Calculated properties

When Sr2CuAl (R3m) is calculated with r2SCAN+rVV10, the enthalpy of formation is -0.1 eV atom⁻¹. We ran r2SCAN on AlFe₂Pd₈ (C2/m, no. 12) and found that its enthalpy of formation is -0.3 eV atom⁻¹. When cubic CaF₆Zr (Fm3̄m, no. 225) is calculated with r2SCAN, the enthalpy of formation is -4.1 eV atom⁻¹. We ran PBE on EuGa₂Se₄ (Fddd, no. 70) and found that its enthalpy of formation is -1.0 eV atom⁻¹. We ran r2SCAN+rVV10 on AgAuF₈H₂ (C2/m, no. 12) and found that its enthalpy of formation is -1.3 eV atom⁻¹. We ran r2SCAN on InLa₂Ni₂Pd₅ (P4/mbm, no. 127) and found that its enthalpy of formation is -0.7 eV atom⁻¹. When As₂MnTi (P3̄m1, no. 164) is calculated with r2SCAN, the enthalpy of formation is -0.8 eV atom⁻¹. We ran r2SCAN+rVV10 on CsI₈In₂Rb (R3̄, no. 148) and found that its enthalpy of formation is -1.0 eV atom⁻¹. We ran PBEsol on vacancy-ordered double perovskite Br₆Rb₂Sn (Fm3̄m, no. 225) and found that its enthalpy of formation is -1.2 eV atom⁻¹. When CdCl₆In₂Pb (P4mm, no. 99) is calculated with r2SCAN+rVV10, the enthalpy of formation is -1.2 eV atom⁻¹. When AuPdPtZr (Pmmm, no. 47) is calculated with HSE06 (remark: doubtful: it relaxed to a cell whose proportions differ from the given one's by over 8%), the enthalpy of formation is -0.7 eV atom⁻¹. When AgCl₄Li (C2/c, no. 15) is calculated with r2SCAN+rVV10, the enthalpy of formation is -1.0 eV atom⁻¹. When BiSbSc₃Te (P2/c, no. 13) (2/2 superlattice) is calculated with LDA (remark: doubtful: it includes the strain energy of another functional's geometry), the enthalpy of formation is -1.0 eV atom⁻¹. We ran TM on Pt₂Se₇TeZr₂ (P3m1, no. 156) (remark: doubtful: it includes the strain energy of another functional's geometry) and found that its enthalpy of formation is -0.9 eV atom⁻¹. We ran rev-vdW-DF2 on Na₂O₂ (P6₃/mmc, no. 194) and found that its enthalpy of formation is -1.2 eV atom⁻¹. In experiments on Na2O2 (hexagonal, P-62m), the formation enthalpy is -513.2 kJ/mol (298 K). We ran r2SCAN on AlBeCuS₇Si₂ (P3₁, no. 144) and found that its enthalpy of formation is -0.8 eV atom⁻¹.